Calculations on C10H9ClO3 in P-1 with r2SCAN+rVV10 yield a H–O nearest-neighbor distance of 0.98 Å, a C–H nearest-neighbor distance of 1.08 Å, a C–O nearest-neighbor distance of 1.25 Å, a shortest C–C bond length of 1.36 Å and a C–Cl nearest-neighbor distance of 1.82 Å.

Calculations on CdPdNpO<sub>6</sub> in P-31c, #163 with r²SCAN yield a Pd–O nearest-neighbor distance of 2.01 Å, a Np–O nearest-neighbor distance of 2.07 Å and a Cd–O nearest-neighbor distance of 2.30 Å.

Calculations on SiSCl in P-1, #2 with r2SCAN+rVV10 yield a Si–Cl nearest-neighbor distance of 2.04 Å and a Si–S nearest-neighbor distance of 2.14 Å.

With r²SCAN, we obtain for FeCo<sub>6</sub> in I4/mmm, #139 a shortest Co–Co bond length of 2.42 Å and a Fe–Co nearest-neighbor distance of 2.44 Å.

With r²SCAN, we obtain for Ca<sub>2</sub>Au<sub>4</sub>Al<sub>3</sub>Ge in P-4m2, #115 an Au–Al nearest-neighbor distance of 2.50 Å, an Au–Ge nearest-neighbor distance of 2.63 Å and a Ca–Au nearest-neighbor distance of 3.30 Å.

Calculations on BaPd2Te4 in P21/m with r2SCAN+rVV10 yield a Pd–Te nearest-neighbor distance of 2.60 Å, a shortest Te–Te bond length of 2.82 Å and a Ba–Te nearest-neighbor distance of 3.45 Å.

Calculations on Zr<sub>2</sub>NiP in Amm2, #38 with r²SCAN yield a Ni–P nearest-neighbor distance of 2.30 Å, a Zr–P nearest-neighbor distance of 2.70 Å and a Zr–Ni nearest-neighbor distance of 2.71 Å.

Calculations on C19H15NOS2 in P21 with r2SCAN+rVV10 yield a H–N nearest-neighbor distance of 1.02 Å, a C–H nearest-neighbor distance of 1.08 Å, a C–O nearest-neighbor distance of 1.23 Å, a shortest C–C bond length of 1.37 Å and a C–S nearest-neighbor distance of 1.71 Å.